DFT results

## CsDyMgCl6 (P312)
r²SCAN+rVV10 results
remark: 4f levels left out
energy above the convex hull: 43 meV atom⁻¹
crystal density: 2.99 g/cm³